1. Sn4Cu2Ag in R-3m: DFT (PBEsol) cell volume (hexagonal axes, Z = 3) 438.4 Å³
2. Pu2SrRbI8 in P2/m: r2SCAN+U unit cell volume (12 atoms) 581.3 Å³
3. Tl4GeBi2S in I-42m: r2SCAN meta-GGA volume of the unit cell 571.5 Å³, number of formula units Z 2
4. Pb2BaCl6 in P-62m: vdW-DF-cx unit-cell volume (9 atoms) 235.6 Å³
5. ZnPd2 in Pnma: r2SCAN meta-GGA conventional cell volume (Z = 4) 172.0 Å³
6. Ga5N4P in I-4m2: SevenNet-0 (machine-learned potential) unit-cell volume 268.8 Å³, number of atoms in the cell 20, volume per atom 13.44 Å³
7. InOsLa6Ge in Immm: r2SCAN meta-GGA cell volume V (36 atoms) 1138 Å³
8. W2Si in P-31m: r2SCAN meta-GGA cell volume 159.3 Å³, number of formula units Z 3, volume per atom 17.70 Å³
9. bcc elemental potassium: DFT (PBEsol) cell volume 141.7 Å³, number of atoms in the cell 2
10. GaCaGeH in P3m1: PET-OMat-S (machine-learned potential) cell volume V (4 atoms) 71.34 Å³, volume per atom 17.84 Å³
11. PbHgBa in C2/m: r2SCAN meta-GGA volume of the conventional unit cell 401.1 Å³, number of formula units Z 4, volume per atom 33.42 Å³
12. GaGeAsSe in P63mc: r2SCAN+rVV10 cell volume V (Z = 2) 196.2 Å³